[r²SCAN] Nb8KO14 (P6_3/mmc): volume of the unit cell = 603.1 Å³, number of atoms in the cell = 46, volume per atom = 13.11 Å³
[r²SCAN] Au5Ta (Cmmm): cell volume V (Z = 2) = 210.7 Å³
[r²SCAN] OsRe3Zr2 (R-3): volume of the unit cell (hexagonal axes, Z = 18) = 1858 Å³
[GGA-PBE] Ir4C (Pm-3m): cell volume V (Z = 1) = 67.30 Å³
[HSE] PbAgLiSe2 (P2/c): unit-cell volume = 249.2 Å³, number of formula units Z = 2
[SevenNet-l3i5 (machine-learned potential)] SiSn (I-4): cell volume = 549.1 Å³, number of formula units Z = 10, volume per atom = 27.46 Å³
[r²SCAN] LuCoAl (Amm2): unit cell volume (Z = 8) = 401.0 Å³
[PET-OMat-S (machine-learned potential)] Ga2PbTe4 (Cccm): unit cell volume = 931.4 Å³, number of formula units Z = 4